Computed values

| crystal | method | atomic volume [Å^3/atom] |
|---|---|---|
| argyrodite Li₆PO₅Cl | SevenNet-0 (machine-learned potential) | 11 |